DFT results

When Ca₃Zn₂Al₉ intermetallic (space group Immm, no. 71) is calculated with r2SCAN meta-GGA, the resistivity–mean free path product along the worst axis is 22.6 ×10⁻¹⁶ Ω m².
When AgAu₅ intermetallic (space group Cmmm, no. 65) is calculated with r2SCAN meta-GGA, the optical dielectric constant (real part, 633 nm) is -12 and the imaginary part of the dielectric function at 633 nm is 1.7.
We ran r2SCAN meta-GGA on a random solid solution of ZnSe₁₋ₓSₓ (x = 0.255) (space group F4̄3m, no. 216) and found that its volume is 21.9 Å³/atom.
We ran r²SCAN+U on NbVO₄ (niobium vanadium oxide) (space group P2₁/c, no. 14) and found that its electron effective mass at 7° from the a axis is 1.6 m_0, its electron mass 7° off the ab-plane normal is 9.5 m_0 and its electron effective mass along [010] is 15 m_0.
We ran HSE06 + SOC on positive charge carriers (holes) in GeOF₂ (space group Pnna, no. 52) (remark: The holes are so heavy that they may hop rather than move in bands, which the calculation assumes) and found that its maximum PF/τ at room temperature is 19 ×10¹⁰ W/(m K² s), its maximum PF/τ at 600 K is 20 ×10¹⁰ W/(m K² s) and its maximum PF/τ at 900 K is 20 ×10¹⁰ W/(m K² s).
When Na2RhH2F8 (space group C2/m) is calculated with r2SCAN meta-GGA, the hole eff. mass (7° from c) is 8.4 m_0, the effective hole mass parallel to b is 22 m_0 and the hole effective mass at 7° from the a* axis is 31 m_0.
When Ti₃MnAl₂ intermetallic (space group Cmmm, no. 65) is calculated with r2SCAN meta-GGA, the net spin moment is 0.17 μ_B/atom.
When Rb₂CdU₂Se₆ (rubidium cadmium uranium selenide) (space group C2/m, no. 12) is calculated with r²SCAN+rVV10, the volume is 32.5 Å³/atom.
When Cs₂CrClBr₅ (space group I4mm, no. 107) is calculated with PBEsol+DMFT, the largest long-lived d-shell local moment in the paramagnetic state is 3.130 Bohr magnetons and the max. instantaneous d moment is 3.366 Bohr magnetons.
We ran GW (G0W0@r²SCAN) on alpha-ZnP2O6 (space group C2/c) and found that its theoretical Eg^dir is 8.64 eV, its CBM quasiparticle weight Z is 0.86, its bandgap calculated with spin–orbit coupling (SOC) is 8.58 eV and its theoretical smallest direct gap including spin–orbit coupling (SOC) is 8.64 eV.
We ran r²SCAN+rVV10 on the Rh (001)/Li₃PO₄ (110) interface (remark: this method failed a lab check: a work of adhesion's change between two substrates) and found that its work of separation (WoS) is 0.620 J/m², its work of adhesion Wad (at most 2γ_metal) is 0.618 J/m² and its Young's contact angle is 143 degrees.
We ran r2SCAN meta-GGA on Sr₉CaSi₆ (strontium calcium silicide) (space group I4/m, no. 87) and found that its elastic constant C11 is 67.5 GPa, its elastic constant C12 is 18.6 GPa, its elastic constant C13 is 22.4 GPa, its elastic constant C33 is 53.1 GPa, its elastic constant C44 is 25.2 GPa and its elastic constant C66 is 34.6 GPa.